| compound | symmetry | functional | result |
|---|---|---|---|
| Pt4CuZn | P4/mmm | r2SCAN meta-GGA | unscreened intraband plasma energy 6.91 eV; minimum unscreened ħω_p over polarizations 5.27 eV; energy of the lowest-lying plasmon 22.59 eV; LSPR quality factor −ε′/ε″ (λ = 633 nm) 0.65; opaque-surface solar absorptance α_sol 29 %; visible transmittance T_vis at a film thickness of 10 nm 24 % |
| Ba-Sr-Zn compound BaSr2Zn4 | #71 | r2SCAN meta-GGA | unscreened intraband plasma energy 3.60 eV; minimum unscreened ħω_p over polarizations 3.26 eV; energy of the lowest-lying plasmon 9.69 eV; LSPR quality factor −ε′/ε″ (λ = 633 nm) 1.4; opaque-surface solar absorptance α_sol 31 %; visible transmittance T_vis at a film thickness of 10 nm 47 % |
| Y2CoIrSi4 | Amm2 | r2SCAN meta-GGA | unscreened intraband plasma energy 4.70 eV; minimum unscreened ħω_p over polarizations 2.55 eV; energy of the lowest-lying plasmon 17.93 eV; LSPR quality factor −ε′/ε″ (λ = 633 nm) 0.06; opaque-surface solar absorptance α_sol 43 %; visible transmittance T_vis at a film thickness of 10 nm 35 % |
| Mn-Ni-Ga-Al compound Mn3Ni9Ga3Al | #221 | r2SCAN meta-GGA | unscreened intraband plasma energy 5.61 eV; energy of the lowest-lying plasmon 15.52 eV; opaque-surface solar absorptance α_sol 40 %; visible transmittance T_vis at a film thickness of 10 nm 28 %; interband ε2 averaged over 800–2500 nm 14 |
| Y-Rh-Cu compound Y4Rh2Cu | #166 | r2SCAN meta-GGA | unscreened intraband plasma energy 4.16 eV; minimum unscreened ħω_p over polarizations 3.91 eV; energy of the lowest-lying plasmon 11.32 eV; LSPR quality factor −ε′/ε″ (λ = 633 nm) 0.38; opaque-surface solar absorptance α_sol 45 %; visible transmittance T_vis at a film thickness of 10 nm 39 % |
| VNi4Zn | C2/m | r2SCAN meta-GGA | unscreened intraband plasma energy 4.35 eV; minimum unscreened ħω_p over polarizations 3.29 eV; energy of the lowest-lying plasmon 12.65 eV; LSPR quality factor −ε′/ε″ (λ = 633 nm) 0.25; opaque-surface solar absorptance α_sol 32 %; visible transmittance T_vis at a film thickness of 10 nm 13 % |
| Sc2SnO2 | I4/mmm | r2SCAN meta-GGA | unscreened intraband plasma energy 5.39 eV; minimum unscreened ħω_p over polarizations 0.48 eV; energy of the lowest-lying plasmon 5.42 eV; opaque-surface solar absorptance α_sol 47 %; width of the energy range where the principal components of Re ε differ in sign 1.41 eV |
| strontium nickel germanide (SrNiGe) | #62 | r2SCAN meta-GGA | unscreened intraband plasma energy 2.44 eV; minimum unscreened ħω_p over polarizations 1.59 eV; energy of the lowest-lying plasmon 12.70 eV; LSPR quality factor −ε′/ε″ (λ = 633 nm) 0.12; opaque-surface solar absorptance α_sol 49 %; visible transmittance T_vis at a film thickness of 10 nm 44 % |